1. BiNiIrO6 in No. 102: r2SCAN+U root-mean-square displacement of bismuth along the c axis at 298 K 0.052 Å, root mean square atomic displacement (Bi, ⊥ c, 298 K) 0.063 Å, root-mean-square displacement of nickel along the c axis at 298 K 0.057 Å, root mean square atomic displacement (Ni, ⊥ c, 298 K) 0.067 Å, root-mean-square displacement of iridium along the c axis at 298 K 0.047 Å, root mean square atomic displacement (Ir, ⊥ c, 298 K) 0.053 Å
2. Cs2SeBr6 in Fm-3m: HSE06 calculated direct band gap 2.76 eV, calculated Eg^SOC 2.41 eV, calculated smallest direct gap including spin–orbit coupling (SOC) 2.63 eV
3. Ca3Al2P4 in No. 15: r²SCAN average Bader volume of Ca 14.2 Å³, average Bader volume of Al 6.2 Å³, average Bader volume of P 36.4 Å³
4. Na3Ru4O12 in R-3: r²SCAN modulus of rigidity 40 GPa, E 103 GPa
5. D019 WIr3 in No. 194: r²SCAN orbital-resolved DOS at EF for W 5d (eV⁻¹ per W atom) 0.50, orbital-resolved DOS at EF for Ir 5d (eV⁻¹ per Ir atom) 0.45
6. CsBiHgCl6 in No. 149: r2SCAN+rVV10 energy above hull (E_hull) 53 meV per atom, atomization energy per atom 2.67 eV per atom, mass per unit volume 3.93 g/cm^3, formation energy with SOC -1.294 eV per atom
7. Pd2Al3 in No. 194: optB88-vdW electronic density of states near the Fermi level (within about 0.2 eV) 0.416 states/eV per atom
8. Rb3ScF6 in Fm-3m, holes: HSE06 with spin–orbit coupling (remark: The holes are so heavy that they may hop rather than move in bands, which the calculation assumes) 600 K Seebeck coefficient when doped to 1e+18 carriers per cubic centimeter 939 μV/K, 600 K Seebeck coefficient when doped to 1e+19 carriers per cubic centimeter 740 μV/K, 600 K Seebeck coefficient when doped to 1e+20 carriers per cubic centimeter 542 μV/K, 600 K Seebeck coefficient when doped to 1e+21 carriers per cubic centimeter 344 μV/K